{"formula": "TiAl(101) on a fluorite-structured CaF2(111) substrate", "xc": "r2SCAN+rVV10", "remark": "this method failed a lab check: a work of adhesion's change between two substrates", "ideal work of separation [J m-2]": 0.53, "work of adhesion (limited to the metal's work of cohesion) [J m-2]": 0.53, "Young–Dupré contact angle [degrees]": 138}
{"formula": "orthorhombic Sr2GeSe4(100)/tetragonal HfO2(001) stack", "xc": "r2SCAN+rVV10", "ideal work of separation [J m-2]": 0.56, "smallest cross-interface atomic separation [Å]": 2.45, "dipole potential step across the interface [eV]": -1.50}
{"formula": "hexagonal ZrNi3(0001)/cubic YB12(111) stack", "xc": "r2SCAN+rVV10", "ideal work of separation [J m-2]": 5.66, "smallest cross-interface atomic separation [Å]": 2.09, "V_CPD [eV]": -1.46}
{"formula": "cubic Pt(111)/orthorhombic Mg2PN3(100) stack", "xc": "r2SCAN+rVV10", "remark": "this method failed a lab check: work of separation", "ideal work of separation [J m-2]": 1.97}
{"formula": "cubic NaI(100)/monoclinic Ag2SiS3(001) stack", "xc": "r2SCAN+rVV10", "ideal work of separation [J m-2]": 0.456, "smallest cross-interface atomic separation [Å]": 2.80, "dipole potential step across the interface [eV]": -0.772}
{"formula": "cubic PdCu3(111)/trigonal ZrSe2(0001) stack", "xc": "r2SCAN+rVV10", "remark": "this method failed a lab check: work of separation", "ideal work of separation [J m-2]": 1.02}
{"formula": "trigonal La2O2S(01-11)/trigonal La2O2Se(01-11) stack", "xc": "r2SCAN+rVV10", "ideal work of separation [J m-2]": 1.52, "smallest cross-interface atomic separation [Å]": 2.42, "dipole potential step across the interface [eV]": -0.21}
{"formula": "tetragonal SeO2(100)/rhombohedral MgTiO3(01-12) stack", "xc": "r2SCAN+rVV10", "ideal work of separation [J m-2]": 0.585, "smallest cross-interface atomic separation [Å]": 1.79, "dipole potential step across the interface [eV]": 1.52}